First-principles data

| Crystal | Symmetry | System | Theory | Remark | Result | expt. |
|---|---|---|---|---|---|---|
| wurtzite GaN | P63mc | Ca on Ga's site next to Mg on Ga's site | HSE06 | the host may rearrange around Ca_Ga–Mg_Ga(+1) | binding energy (positive if they attract) (Fermi level at the valence band's top) 0.74 eV | - |
| BiCuIrO6 | No. 7 | - | r²SCAN+U | - | field gradient Vzz (Bi) 19.7 ×10²¹ V/m²; field gradient's asymmetry (Bi) 0.41; quadrupole coupling size (Bi) 201 MHz; highest NQR line (Bi) 33.0 MHz; field gradient Vzz (Cu) -20.0 ×10²¹ V/m²; field gradient's asymmetry (Cu) 0.92 | - |
| YPtGe | No. 62 | - | r2SCAN | - | bulk modulus 131 GPa | - |
| RbAg3S2 | No. 12 | - | r2SCAN | - | electron Frohlich coupling 1.04; electron polaron binding 21 meV; electron polaron mass 0.28 m_e; hole Frohlich coupling 2.35; hole polaron binding 46 meV; hole polaron mass 1.7 m_e | - |
| MoSe3 | No. 74 | - | PET-MAD-S 1.6 (machine-learned potential) | - | lowest optical phonon at the zone centre (negative if imaginary) 35.03 cm⁻¹ | - |
| wurtzite-derived Zn2PN3 | - | - | r2SCAN | - | Frohlich coupling (hole) 1.3; Frohlich coupling (electron) 0.78 | - |
| φ-AgIn2 | No. 140 | - | r2SCAN | - | electron phonon coupling lambda 0.80; three lowest branches share of lambda 32 %; superconducting temperature 2.8 K; superconducting temperature anisotropic 2.9 K; superconducting temperature by McMillan's formula 3.0 K; superconducting temperature by Allen and Dynes formula 3.1 K | superconducting temperature 2.4 K |
| K3Cu2O4 | Cmcm | - | HSE06 | - | sizes of the largest moments within atomic spheres (Cu) 0.68 μB | - |
| PtSe2F | No. 2 | - | r²SCAN+rVV10 | - | hole mass (at 17° from [111]) 0.23 m_e; hole mass (at 19° from [10−1]) 2.1 m_e; hole mass (at 6° from [1−11]) 2.2 m_e | - |
| CaBiIn2O6 | No. 146 | - | r²SCAN shifted to the HSE06 gap | - | computed onset above band gap 0.41 eV; onset of direct absorption at 10 per μm 1.28 eV; direct absorption at 589 nm 0.00 per μm; efficiency of an ideal solar cell 0.5 μm thick by direct absorption 12.0 % | - |
| Tl2BaIrO6 | No. 31 | - | r2SCAN | - | sizes of spin moments (with spin-orbit coupling, Ir) 0.51 μB | - |
| Ba2PdZn3Ga4 | No. 115 | - | r2SCAN | - | width of hyperbolic range 0.00 eV; mean interband ε2 from 800 to 2500 nm 36 | - |
| Sr2La4Sn3O2 | I4/mmm | - | r2SCAN | - | electrons per atom (filled shells, La 5d) 1.8; band centre from the Fermi level (filled shells, La 5d) -2.29 eV; electrons per atom (filled shells, La 4f) 0.2; band centre from the Fermi level (filled shells, La 4f) -2.11 eV; electrons per atom (filled shells, Sn 5s) 1.5; band centre from the Fermi level (filled shells, Sn 5s) -6.62 eV | - |
| Cr3C2 | No. 167 | - | r2SCAN | - | elastic constant (C11) 332 GPa; elastic constant (C12) 111 GPa; elastic constant (C13) 131 GPa; elastic constant (C33) 348 GPa; elastic constant (C44) 137 GPa; elastic constant (C14) -7.2 GPa | - |
| Sc2ZrTiN4 | P2/m | - | r2SCAN | - | interband ε2 (0.5 eV) 9.1; interband ε2 (0.75 eV) 3.4; interband ε2 (1 eV) 4.8; interband ε2 (1.25 eV) 4.3; interband ε2 (1.5 eV) 3.0; interband ε2 (2 eV) 1.8 | - |
| RhNi3Cu4 | No. 139 | external pressure of 10 GPa | r2SCAN | - | change in volume -4.479 % | - |
| VW2 | No. 69 | - | r2SCAN | - | width of hyperbolic range 0.00 eV; mean interband ε2 from 800 to 2500 nm 33 | - |
| LuF3 | No. 221 | input structure in space group R-3c | r²SCAN+D3(BJ)-ATM | - | energy relative to the Pm-3m structure 0.00 meV/atom | - |
| NbNi2Zn3 | No. 123 | - | r2SCAN | - | volume 13.0 Å³ per atom | - |
| Cs2Au2SnS4 | Fddd | - | r²SCAN+rVV10 | - | rms displacement along one axis at 0 K (Cs) 0.051 Å; rms displacement along one axis at 0 K (Au) 0.041 Å; rms displacement along one axis at 0 K (Sn) 0.042 Å; rms displacement along one axis at 0 K (S) 0.058 Å | - |
| (010)-oriented InAlTe3 surface | No. 14 | 12.2 Å slab | PBEsol | - | surface electron affinity 4.66 eV | - |
| NaMgScWO6 | No. 146 | - | r2SCAN | - | formation energy -2.84 eV per atom | - |
| Nb2TeSe8 | No. 97 | - | HSE06 | - | computed band gap 0.00 eV | - |
| Cs6Au4BrCl | No. 139 | - | DD-RSH-CAM | - | computed smallest direct gap 2.789 eV | - |